Calculated properties

## SrSnTeO6 in P312
PBEsol results
bulk modulus: 95 GPa

## NbVCo<sub>2</sub> in P4/mmm, no. 123
r2SCAN results
bulk modulus: 199 GPa